Formula & Space group & Method & Result \\
\hline
Zn3TeO6 & R-3 & r²SCAN+rVV10 & unit cell volume (hexagonal axes, Z = 6) 665.4 Å³ \\
GeSi7 & No. 160 & Tersoff (force field) & unit cell volume (hexagonal axes) 488.0 Å³; number of formula units Z 3 \\
SnGe2Si5 & No. 25 & PET-OMAD-S (machine-learned potential) & unit cell volume 177.6 Å³; number of atoms in the cell 8; volume per atom 22.20 Å³ \\
NiAs-type magnesium telluride & - & SCAN & unit cell volume 104.5 Å³; number of formula units Z 2 \\
lithium zinc thiophosphate & No. 82 & GGA-PBEsol & unit cell volume 292.8 Å³; number of formula units Z 2 \\
Pt3CoGeSi3 & No. 6 & PET-OMat-S (machine-learned potential) & unit cell volume (8 atoms) 118.0 Å³ \\
MgCd4SeTe4 & No. 1 & GGA-PBEsol & unit cell volume 327.7 Å³; number of formula units Z 1; volume per atom 32.77 Å³ \\
BiGaO3 & Cm & r²SCAN & unit cell volume 130.2 Å³; number of formula units Z 2 \\